Computed values

When Mg3Se2S in Cc, No. 9 is calculated with the RPA on formation and cohesion (on r²SCAN's orbitals), the cohesive energy by the RPA is 3.51 eV per atom and the formation energy by the RPA is -1.58 eV per atom.

We ran the RPA on formation and cohesion (on r²SCAN's orbitals) on the lithium calcium iodide Li2CaI4 in C2/m, No. 12 and found that its cohesive energy by the RPA is 2.90 eV per atom and its formation energy by the RPA is -1.59 eV per atom.

We ran the RPA on formation and cohesion (on r²SCAN's orbitals) on Hf2N (dihafnium nitride) in Pnnm, No. 58 and found that its cohesive energy by the RPA is 7.05 eV per atom and its formation energy by the RPA is -1.23 eV per atom.